| crystal | space group | system | method | remark | result |
|---|---|---|---|---|---|
| In4AsP3 | P-43m | Si on P's site | r2SCAN+rVV10 with HSE06 band edges | - | unpaired electron number in the q = 0 state 1; unpaired electron number in the q = -1 state 0.00 |
| Tb2Te4O11 | C2/c | - | r2SCAN | without LO-TO splitting | highest-frequency Γ mode without LO–TO splitting 791 cm^-1 |
| Co5Li | P4/mmm | - | HSEsol | - | cell volume per atom 11 Å3/atom |
| C10H12CuN4O6S2 | P-1 | - | r2SCAN+rVV10 | - | principal EFG component Vzz at the Cu site -8.47 ×10²¹ V/m²; EFG asymmetry parameter η at the Cu site 0.04; modulus of the copper nuclear quadrupole coupling e²Qq/h 45.0 MHz; highest NQR transition frequency for Cu 22.5 MHz |
| La2Hf2O7 | C2/m | - | r2SCAN | - | average distance from the Hf site to its 4 nearest neighbors 1.982 angstrom |
| NiZr4(PO4)6 | Pc | - | r2SCAN+U | - | principal EFG component Vzz at the Ni site -7.65 ×10²¹ V/m²; EFG asymmetry parameter η at the Ni site 0.35; modulus of the nickel nuclear quadrupole coupling e²Qq/h 30.0 MHz; highest NQR transition frequency for Ni 15.3 MHz |
| Ag3BiSe4 | P-43m | - | PBEsol | - | wavenumber of the lowest-lying optical phonon at the Brillouin zone centre (negative if imaginary) 25.04 cm^-1 |
| Y3Fe4Si6 | Cmmm | u: 6.1, double counting: fixed, bands: r2scan, kelvin: 600 | r2SCAN+DMFT at 600 K with U = 6.1 eV and a fixed double counting | - | magnetic-ion contribution to the states at the poorer edge of the DMFT gap (0 if there is no gap or a wide band sets it) 0.00 % |
| amorphous 71.4TiO2-20.5HfO2-8.1Y2O3 (mol%) | - | - | r2SCAN+rVV10 | a learned potential made the glass | optical relative permittivity ε_opt 5.18; static dielectric constant 27.8 |
| hexagonal La2O3 | P-3m1 | vacancy of O next to a vacancy of O | r2SCAN | - | (3+/2+) level relative to the valence band maximum 2.94 eV; (2+/+) level relative to the valence band maximum 3.24 eV; (+/0) level relative to the valence band maximum 3.83 eV; (0/-) level relative to the valence band maximum 4.01 eV |
| wurtzite-derived Zn2PN3 | - | - | optB86b-vdW | - | net magnetic moment μ 0.0 μB per atom |
| Rb2PdH6 | Fm-3m | (001) in-plane biaxial strain of +0.5% | LDA+SOC | doubtful | electron effective mass m* 0.68 m_0 |
| La(SeH)2Cl | P2_1/m | - | r2SCAN shifted to the HSE06 gap | - | refractive index n (λ → ∞) 2.14; ε∞ 4.59; index of refraction at 589 nm 2.23; long-wavelength Δn 0.026; optical birefringence at 589 nm 0.047; Abbe number 17 |
| Zr2NiAs2 | P6_3/mmc | - | r2SCAN | - | Drude plasma frequency in the a direction 2.3 eV; plasma frequency ωp along c 2.3 eV |
| SrScInSnO6 | R3 | - | SOGGA | doubtful: it includes the strain energy of another functional's geometry | E_form -2.4 eV atom⁻¹ |
| Ca2CdZnSe2S2 | C2 | - | r2SCAN | - | E_form -1.4 eV atom⁻¹ |
| CoNiIrGa | F-43m | - | r2SCAN | - | elastic modulus c11 225 GPa; elastic modulus c12 205 GPa; elastic modulus c44 131 GPa |
| TaTiP | Pnma | - | WC | doubtful: it includes the strain energy of another functional's geometry | E_form -1.0 eV atom⁻¹ |
| pyrite-type PbO2 | - | - | r2SCAN | - | thermal-conductivity-weighted median phonon mean free path at 300 K from r2SCAN BTE calculations 8.2 nm; four-phonon scattering rate of heat-carrying phonons normalized to their total rate at 300 K (Boltzmann equation, r2SCAN functional) 15.0 % |
| HfTiN | P2/m | - | SG4 | - | mean density of states in a window of roughly ±0.4 eV centred on EF 0.690 states/eV per atom |
| Sr2Au2Al3 | C2/m | - | r2SCAN | - | L* 78; a* (CIELAB colour) 4; CIELAB yellow-blue coordinate b* 1; CIELAB chroma C* 4 |
| BaCrNiAs2 | I-4m2 | - | r2SCAN | doubtful | lattice constant a 3.994 angstrom; lattice constant c 13.22 angstrom; calculated density 6.266 g/cm3; nearest-neighbor distance averaged over all atoms 2.625 angstrom; minimum first-shell distance around Ni 2.426 angstrom; longest Ni bond length in the first coordination shell 2.426 angstrom |
| BaAuO2 | P6_3/mmc | strained +1.12% in shear between [0001] and [11-20] | HSE06 | - | computed band gap 0.0 eV |
| Ac2Pd6Si | Pmmn | (021) surface | LDA | - | surface energy σ 1.4 J/m² |
| CuMg2InSe4 | I-42m | - | r2SCANh | - | static k value 8 |
| NaLiZnSe2 | C2/m | - | SevenNet-0 (machine-learned potential) | - | polycrystalline shear modulus in the Voigt-Reuss-Hill approximation 12.00 GPa; VRH-averaged elastic modulus E 30.47 GPa; Poisson's ratio (Hill) 0.270; longitudinal sound velocity vl (polycrystalline) 3.212 km/s; transverse wave speed cT in a polycrystalline solid 1.803 km/s; θD from elastic constants 210.7 K |
| SrCaAgAu | Amm2 | - | r2SCAN | - | worst-axis resistivity scaling figure of merit ρ0 × λ 20.3 ×10⁻¹⁶ Ω m² |
| Ca2HoTaO6 | P2_1/c | calculated at 300 K | r2SCAN | - | cubic force at classical thermal amplitudes (% of harmonic) 16; percentage share of four-phonon interactions in the scattering of heat-conducting phonons 16; coherence contribution to lattice thermal conductivity in percent 18 |
| Y2BiO2 | I4/mmm | -1.2% biaxial strain in the (100) plane | HSE06 | - | wavenumber of the lowest-lying optical phonon at the Brillouin zone centre (negative if imaginary) 61.76 cm^-1 |
| 2H-WS2 | P6_3/mmc | point defect W(i) | r2SCAN+rVV10 with HSE06 band edges | - | (3+/2+) level relative to the valence band maximum 0.19 eV; (3+/2+) level's depth below the conduction band minimum 1.39 eV; (2+/+) level relative to the valence band maximum 0.65 eV; (2+/+) level's depth below the conduction band minimum 0.93 eV; (+/0) level relative to the valence band maximum 0.97 eV; (+/0) level's depth below the conduction band minimum 0.60 eV |
| MgPd3Ga | Cmcm | - | r2SCAN | - | principal EFG component Vzz at the Mg site 0.09 ×10²¹ V/m²; EFG asymmetry parameter η at the Mg site 0.96; modulus of the magnesium nuclear quadrupole coupling e²Qq/h 0.438 MHz; highest NQR transition frequency for Mg 0.117 MHz; principal EFG component Vzz at the Ga site 1.14 ×10²¹ V/m²; EFG asymmetry parameter η at the Ga site 0.43 |
| Zr2Ir3Al2 | R-3m | - | r2SCAN | - | E_form -0.9 eV atom⁻¹ |